First-principles data

Compound  Space group  System  Theory  Remark  Thermoelectric power at 600 K and a carrier density of 1e+18 cm⁻³ [μV/K]  Thermoelectric power at 600 K and a carrier density of 1e+19 cm⁻³ [μV/K]  Thermoelectric power at 600 K and a carrier density of 1e+20 cm⁻³ [μV/K]  Thermoelectric power at 600 K and a carrier density of 1e+21 cm⁻³ [μV/K]
ZrPO4F  C2/c  p-type carriers  r2SCAN + SOC  The holes are so heavy that they may hop rather than move in bands, which the calculation assumes  838  640  441  242